Simulation summary

[r²SCAN+rVV10] C4H14F5N2Sc (space group Ibam): c-axis electron effective mass = 1.6 m₀
[r²SCAN+U+rVV10] NaIn2CrCl6 (space group P21/c, No. 14): enthalpy of formation = -1.36 eV/atom
[BEEF-vdW] Ba2IrHgN (space group P4/mmm): DOS within ~0.2 eV of EF = 0.535 states/eV per atom
[LDA (VWN)] Sc3IrRh2Ga3 (space group P-62m, No. 189) (remark: doubtful): DOS within ~0.2 eV of EF = 0.653 states/eV per atom
[r²SCAN+rVV10] C11H14BCoF4 (space group Cc, No. 9): energy above hull (E_hull) = 112 meV per atom, cohesion energy = 4.80 eV/atom, density = 1.79 g/cc
[DFT-r2SCAN] SrVO3 (space group P-3m1) (remark: the magnetic order is undecided): net magnetic moment μ = 0.20 μB per atom
[HSE06+D3] Mg2Ga2SeS4 (space group P-3m1, No. 164): average volume per atom = 19.9 Å³ per atom
[r²SCAN shifted to the HSE06 gap] CsYbP2O7 (space group P21/c, No. 14): refractive index for 589 nm light polarised at an angle of 26° to the a-axis = 1.53, refractive index along the b axis at 589 nm = 1.54, n (λ = 589 nm, E at 40° to c) = 1.54
[r²SCAN with HSE06 band edges] In2AlN3 (space group Cmc21, No. 36), interstitial In (In_{i}), equilibrated with the crystal's decomposition phases (remark: further charges may be stable): formation energy (EF = Eg/2) = 3.90 eV
[r²SCAN+rVV10] Ba5Ga4Te4S7 (space group Imm2, No. 44): bulk-to-shear modulus ratio = 2.12, longitudinal speed of sound = 3.65 km/s, transverse speed of sound = 1.97 km/s, average speed of sound = 2.19 km/s, Debye characteristic temperature = 212 K, minimum phonon thermal conductivity = 0.44 W/mK
[DFT-PBEsol] TiSe (space group P63/mmc, No. 194), uniaxial strain ε = -1% along [0001] (remark: without LO-TO splitting): maximum zone-center phonon frequency (no LO-TO splitting) = 279 cm^-1
[DFT-r2SCAN] Tm3Ru4Ge13 (space group Pm-3n): Ge 4p electron count per atom (filled states) = 2.6, normalized first moment of the occupied Ge 4p projected density of states about EF = -3.39 eV
[HSE06 + SOC] AgCd2GaTe4 (space group I-42m, No. 121), valence-band holes: maximum power factor divided by relaxation time at 300 K = 5.6 ×10¹⁰ W/(m K² s), maximum power factor divided by relaxation time at 600 K = 17 ×10¹⁰ W/(m K² s), maximum power factor divided by relaxation time at 900 K = 30 ×10¹⁰ W/(m K² s)
[a calculation of effective masses (r²SCAN on HSE06's structure, without spin-orbit coupling)] MgHgTe2 (space group R3m): absolute VBM offset between spin channels = 0.00 eV
[r²SCAN with HSE06 band edges] Ba3Al4O9 (space group P-1, No. 2), vacancy on the Al sublattice (VAl), Wyckoff site 2i, x = 0.41, y = 0.18, z = 0.81 (remark: further charges may be stable): double donor level (+1/+2) above Ev = 0.66 eV, double donor level (+1/+2) below Ec = 4.76 eV, donor level (0/+1) above Ev = 1.10 eV, donor level (0/+1) below Ec = 4.32 eV, acceptor level (-1/0) above Ev = 1.46 eV, acceptor level (-1/0) below Ec = 3.96 eV
[r²SCAN + SOC] BaMg2V2O8 (space group I41/acd, No. 142): valence-band spin splitting = 0.00 meV, valence-band linear Rashba/Dresselhaus spin-splitting coefficient = 0.00 eV Å, conduction-band spin splitting = 0.00 meV, spin-splitting strength α in the conduction band = 0.00 eV Å
[r²SCAN + SOC] MgCdZn2S4 (space group I-42m, No. 121), valence-band holes: Seebeck coefficient at 900 K and a carrier concentration of 1e+18 cm⁻³ = 773 μV K⁻¹, Seebeck coefficient at 900 K and a carrier concentration of 1e+19 cm⁻³ = 574 μV K⁻¹, Seebeck coefficient at 900 K and a carrier concentration of 1e+20 cm⁻³ = 377 μV K⁻¹, Seebeck coefficient at 900 K and a carrier concentration of 1e+21 cm⁻³ = 189 μV K⁻¹
[DFT-PBEsol] Al3BN2P2 (space group P3m1, No. 156): min. optical phonon freq. at Γ (imag. as negative) = 86.55 cm^-1
[DFT-r2SCAN] Mg3In11 (space group Immm, No. 71): ratio of absorption cross-section to particle volume for a small sphere suspended in water at wavelengths of 400 to 700 nm = 5.2 μm²/μm³, ratio of absorption cross-section to particle volume for a small sphere suspended in water at wavelengths of 700 to 1350 nm = 1.5 μm²/μm³
[HSE06 + SOC] SrCuAs (space group P63/mmc, No. 194), conduction electrons: Seebeck coefficient at 600 K and a carrier concentration of 1e+18 cm⁻³ = -264 μV K⁻¹, Seebeck coefficient at 600 K and a carrier concentration of 1e+19 cm⁻³ = -470 μV K⁻¹, Seebeck coefficient at 600 K and a carrier concentration of 1e+20 cm⁻³ = -282 μV K⁻¹, Seebeck coefficient at 600 K and a carrier concentration of 1e+21 cm⁻³ = -111 μV K⁻¹
[DFT-r2SCAN] Rh3PtGa2 (space group P2/m, No. 10): L* = 81, a* = 0.00, color parameter b* = 1, C* value in CIELAB color space = 1
[OFR2] Sc5Ga2Si (space group Fmmm), Mg substituting for Sc (11-fold site), 1 in 20 (remark: doubtful: it includes the strain energy of another functional's geometry): substitution energy E_sub = 0.66 eV
[DFT-r2SCAN] full-Heusler Co2FeGa (remark: metallic, and in good metals electrons carry most of the heat): electronic contribution to the thermal conductivity (WF law, PBEsol, 300 K) = 120 W/mK, bulk-to-shear modulus ratio = 1.93, longitudinal speed of sound = 6.22 km/s, transverse speed of sound = 3.44 km/s, average speed of sound = 3.84 km/s, Debye characteristic temperature = 507 K, minimum phonon thermal conductivity = 1.4 W/mK
[DFT-r2SCAN] Y2IrO6 (space group P21/c, No. 14): hole mass 3° off the c-axis = 2.3 m₀, b-axis hole mass mh,b = 4.5 m₀, effective mass of holes at 3° to the bc-plane normal = 15 m₀